## tetragonal copper iron selenide (space group P4̄2m)
PBEsol results
computed minimum direct band gap: 0.46 eV

## monoclinic CsYGeS₄ (space group P2₁/m)
r2SCAN+rVV10 results
computed minimum direct band gap: 2.64 eV

## rhombohedral FrBiS₂ (space group R3̄m)
HSE06 results
computed minimum direct band gap: 2.24 eV
computed electronic band gap Eg with SOC included: 1.32 eV
computed lowest direct energy gap with spin–orbit effects: 1.67 eV

## Cu2HgGeSe3S (space group Cm)
HSE06 results
computed minimum direct band gap: 0.62 eV
computed electronic band gap Eg with SOC included: 0.58 eV
computed lowest direct energy gap with spin–orbit effects: 0.58 eV

## monoclinic ordered MgTe₀.₈S₀.₂ (space group P2₁/m)
HSE06 results
computed minimum direct band gap: 2.05 eV
computed electronic band gap Eg with SOC included: 1.76 eV

## orthorhombic CrPaO₄ (space group Pbcn)
HSE06 results
computed minimum direct band gap: 4.26 eV
computed electronic band gap Eg with SOC included: 4.00 eV

## triclinic SrMo₃(BO₃)₄ (space group P1)
HSE06 results
computed minimum direct band gap: 1.12 eV

## orthorhombic rubidium cadmium chloride (space group Pnma)
HSE06 results
computed minimum direct band gap: 5.24 eV
computed electronic band gap Eg with SOC included: 5.11 eV

## tetragonal LiAg₂AsSe₄ (space group I4̄)
HSE06 results
computed minimum direct band gap: 1.33 eV
computed electronic band gap Eg with SOC included: 1.29 eV

## tetragonal RaPr₂PdO₅ (space group P4/mbm)
HSE06 results
remark: 4f levels left out
computed minimum direct band gap: 4.12 eV
computed electronic band gap Eg with SOC included: 3.99 eV
computed lowest direct energy gap with spin–orbit effects: 4.09 eV

## tetragonal praseodymium oxyiodide (space group P4/nmm)
HSE06 results
remark: 4f levels left out
computed minimum direct band gap: 4.73 eV
computed electronic band gap Eg with SOC included: 4.33 eV
computed lowest direct energy gap with spin–orbit effects: 4.40 eV

## CuGaTeS (space group Cc)
HSE06 results
computed minimum direct band gap: 1.65 eV
computed electronic band gap Eg with SOC included: 1.57 eV
theoretical density: 5.30 g/cm³
decomposition energy (negative if stable): 39 meV atom⁻¹